P4/mmm Sr2Nb5O9(001) on Pnnm FeAs2(101)
functional: r2SCAN+rVV10 with HSE06 band edges
remark: this method failed a lab check: a barrier's change between two metals on one substrate
electron Schottky barrier: 0.610 eV
hole Schottky barrier: 0.714 eV

pyrope (Mg<sub>3</sub>Al<sub>2</sub>Si<sub>3</sub>O<sub>12</sub>)
functional: r2SCAN0
calculated E<sub>gap</sub>: 8.54 eV
experiment: band gap = 8.7 eV (pyrope, 300 K, normal-incidence specular reflectance)

TiN(100) (Fm-3m) on AgInSe<sub>2</sub>(110) (I-42d)
functional: r2SCAN+rVV10
remark: this method failed a lab check: work of separation
interfacial work of separation: 0.907 J m-2

YMgAg (Pnma, No. 62)
functional: r2SCAN
worst-axis ρ<sub>0λ</sub>: 30.8 ×10⁻¹⁶ Ω m²

CaCu<sub>2</sub>Ga<sub>5</sub> (Immm, No. 71)
functional: r2SCAN
bare intraband plasma frequency ħω_p: 5.66 eV
smallest principal Drude plasma energy ħω_p: 4.92 eV
lowest bulk plasmon energy: 13.86 eV
LSPR quality factor −ε′/ε″ (λ = 633 nm): 0.26
total solar absorptance of an opaque surface: 31 %
fraction of daylight transmitted by a 10-nm-thick film: 12 %

Rb<sub>2</sub>InLuS<sub>4</sub> (P2/m, No. 10), using the Rb<sub>2</sub>InScS<sub>4</sub> cell parameters
functional: SCAN
calculated E<sub>gap</sub>: 1.91 eV

Sm<sub>2</sub>SiO<sub>4</sub>Se (Pbcm, No. 57), for T = 600 K
functional: r2SCAN
κ<sub>L</sub> along a: 1.4 W/(m·K)
b-axis lattice thermal conductivity: 2.0 W/(m·K)
κ<sub>L</sub>,c: 1.3 W/(m·K)

K2CeW3O12 (R-3m)
functional: r2SCAN
hull distance: 84 meV atom⁻¹
cohesive energy: 6.05 eV atom⁻¹
volumetric mass density: 5.39 g/cm³
formation energy with SOC: -2.510 eV atom⁻¹

CaPbTi<sub>2</sub>O<sub>6</sub> (Pmm2, No. 25)
functional: PET-OMat-S (machine-learned potential)
volume: 13.6 A^3/atom

Cu<sub>2</sub>GaAlS<sub>4</sub> (I-4, No. 82)
functional: PBEsol
frequency of the lowest Γ-point optical mode (negative values denote imaginary frequencies): 82.37 cm-1

YTa<sub>3</sub>N<sub>6</sub> (P2<sub>1</sub>/m, No. 11)
functional: r2SCAN
hull distance: 58 meV atom⁻¹
cohesive energy: 7.05 eV atom⁻¹
volumetric mass density: 10.47 g/cm³
formation energy with SOC: -1.374 eV atom⁻¹

sulfur (Cmme, No. 67), under 0.5 GPa pressure
functional: rVV10
frequency of the lowest Γ-point optical mode (negative values denote imaginary frequencies): 83.92 cm-1

AgAuGa<sub>2</sub>S<sub>4</sub> (I-4, No. 82)
functional: HSE06
calculated E<sub>gap</sub>: 1.59 eV

Ho<sub>4</sub>C<sub>2</sub>As (Cmcm, No. 63)
functional: r2SCAN
light transmittance τ<sub>v</sub> of a layer of thickness 10 nm under daylight illumination: 40 %
LSPR quality factor −ε′/ε″ (λ = 633 nm): 0.00
reflectance R at λ = 633 nm: 36 %
reflectivity difference ΔR between polarisations at λ = 633 nm: 5 points
average interband ε<sub>2</sub> from 800 to 2500 nm: 9.2
average C<sub>abs</sub>/V of a small sphere in water (λ = 700–1350 nm): 4.5 μm² per μm³

SrZn<sub>5</sub> (P6/mmm, No. 191), neutral Sr vacancy, Sr-rich growth conditions
functional: r2SCAN
formation enthalpy: 2.26 eV

K<sub>4</sub>AgPu<sub>3</sub>S<sub>8</sub> (C2/m, No. 12)
functional: r2SCAN+rVV10
E<sub>form</sub>: -1.63 eV atom⁻¹

Rb3MnH5 (I4/mcm)
functional: r2SCAN
mean Mn spin magnetic moment including the spin polarization it induces: 5 μB

Ag2HgGeSe2S2 (Fmm2)
functional: r2SCAN+rVV10
remark: has imaginary modes; may be too low, without LO-TO splitting
highest phonon frequency ω<sub>max</sub>: 366 cm-1

Li<sub>3</sub>GdP<sub>2</sub> (P-3m1, No. 164), for T = 300 K
functional: r2SCAN
median mean free path of heat-carrying phonons: 37 nm
median velocity of the phonons responsible for heat conduction: 3.0 km/s
median lifetime of the phonons responsible for heat conduction: 11 ps

Ba3AgGa4 (Pmmn)
functional: r2SCAN
ε′(633 nm): 0.10
imaginary part of the dielectric function at 633 nm: 18

CsBrF<sub>2</sub> (Pnnm, No. 58), under 4 GPa pressure
functional: r2SCAN+D4
remark: without LO-TO splitting
top zone-centre optical mode: 452 cm-1

PtGeTe (Pca2<sub>1</sub>, No. 29)
functional: r2SCAN shifted to the HSE06 gap
refractive index at 589 nm for light polarized along a: 5.35
index of refraction for b-polarized light (589 nm): 5.68
refractive index for 589 nm light polarised parallel to the c-axis: 5.37

V5MoGe2 (P-4m2)
functional: r2SCAN
bulk elastic modulus: 208 GPa

Sc<sub>6</sub>HfS<sub>8</sub> (Fm-3m, No. 225)
functional: r2SCAN
mean atoms-in-molecules (AIM) charge on Sc: 1.68 e
mean atoms-in-molecules (AIM) charge on Hf: 1.94 e
mean atoms-in-molecules (AIM) charge on S: -1.50 e